{"formula": "BiOS", "sg": "#139", "xc": "r2SCAN+rVV10", "conduction-band effective mass [m_e]": 0.34}
{"formula": "Y2CrO6", "sg": "I-42m", "xc": "r2SCAN", "conduction-band effective mass [m_e]": 2.00}
{"formula": "HfRuI6", "sg": "#162", "xc": "r2SCAN+rVV10", "conduction-band effective mass [m_e]": 1.40}
{"formula": "Sr2CAs2BrI", "sg": "#8", "xc": "TASK", "remark": "doubtful", "conduction-band effective mass [m_e]": 2.61}
{"formula": "Y2Si2O7 (yttrium pyrosilicate)", "sg": "#227", "case": "+0.5% uniaxial strain parallel to [110]", "xc": "SCAN", "remark": "doubtful", "conduction-band effective mass [m_e]": 1.31}
{"formula": "Tl2BaS2", "sg": "#166", "xc": "r2SCAN+rVV10", "conduction-band effective mass [m_e]": 0.54}
{"formula": "C9H5N", "sg": "#2", "case": "at a pressure of 1 GPa", "xc": "HLE16", "remark": "doubtful", "conduction-band effective mass [m_e]": 4.20}
{"formula": "C4H8N12S6", "sg": "#14", "xc": "HSE06+D3(BJ)", "conduction-band effective mass [m_e]": 2.41}
{"formula": "BaSeP2O8", "sg": "#12", "xc": "BLYP+D3", "remark": "doubtful", "conduction-band effective mass [m_e]": 0.91}
{"formula": "Ba2La2Se5", "sg": "#64", "xc": "r2SCAN+rVV10", "conduction-band effective mass [m_e]": 0.88}
{"formula": "Rb3Ce3ZrSe8", "sg": "R-3m", "xc": "r2SCAN+rVV10", "conduction-band effective mass [m_e]": 1.00}
{"formula": "NaTlBaO3", "sg": "#15", "xc": "r2SCAN", "conduction-band effective mass [m_e]": 0.40}
{"formula": "NiHgF6", "sg": "R-3", "xc": "r2SCAN", "remark": "doubtful", "conduction-band effective mass [m_e]": 4.41}
{"formula": "C8H8N2O2", "sg": "C2/c", "case": "at 3 GPa", "xc": "TASK", "conduction-band effective mass [m_e]": 1.70}
{"formula": "MgZn5Se6", "sg": "#156", "xc": "PBEsol", "conduction-band effective mass [m_e]": 0.10}
{"formula": "RbZn2Cl5", "sg": "#5", "xc": "HSE06", "conduction-band effective mass [m_e]": 0.45}
{"formula": "LaBiAl2O6", "sg": "#123", "xc": "r2SCAN+rVV10", "conduction-band effective mass [m_e]": 0.43}
{"formula": "Cs3Sm2AcTe6", "sg": "#12", "xc": "r2SCAN+rVV10", "conduction-band effective mass [m_e]": 0.49}
{"formula": "K4Np3PuS8", "sg": "#166", "xc": "r2SCAN+rVV10", "conduction-band effective mass [m_e]": 6.00}
{"formula": "KCuI2", "sg": "#122", "xc": "PBEsol", "remark": "doubtful: it relaxed to a cell whose proportions differ from the given one's by over 8%", "conduction-band effective mass [m_e]": 0.24}
{"formula": "Sr2BiSbO6", "sg": "#14", "xc": "r2SCAN", "conduction-band effective mass [m_e]": 0.47}
{"formula": "CsNaZnS2", "sg": "#15", "xc": "optPBE-vdW", "conduction-band effective mass [m_e]": 0.27}
{"formula": "Ag2CdSiSe3Te", "sg": "#8", "xc": "PBEsol", "remark": "doubtful: the gap is so narrow that the bands may be inverted", "conduction-band effective mass [m_e]": 0.06}
{"formula": "Cs2MoCl6", "sg": "Fm-3m", "xc": "r2SCAN+U+rVV10", "conduction-band effective mass [m_e]": 6.70}
{"formula": "C4H9O3ReS", "sg": "P212121", "xc": "r2SCAN+rVV10", "conduction-band effective mass [m_e]": 16.00}
{"formula": "Cs2CaNb2O7", "sg": "#139", "xc": "r2SCAN", "conduction-band effective mass [m_e]": 0.49}
{"formula": "InGa6As7", "sg": "R3", "xc": "PBEsol", "remark": "doubtful: the gap is so narrow that the bands may be inverted", "conduction-band effective mass [m_e]": 0.02}
{"formula": "CsBSe3", "sg": "#14", "xc": "r2SCAN+rVV10", "conduction-band effective mass [m_e]": 2.70}
{"formula": "Ba2Ca2Bi2S", "sg": "I4/mmm", "xc": "r2SCAN+rVV10", "conduction-band effective mass [m_e]": 0.25}
{"formula": "CuTaF6", "sg": "#87", "xc": "r2SCAN", "conduction-band effective mass [m_e]": 20.00}
{"formula": "ThPuO4", "sg": "R-3m", "xc": "r2SCAN", "conduction-band effective mass [m_e]": 7.60}
{"formula": "CaPbMgCl6", "sg": "#163", "xc": "r2SCAN+rVV10", "conduction-band effective mass [m_e]": 1.20}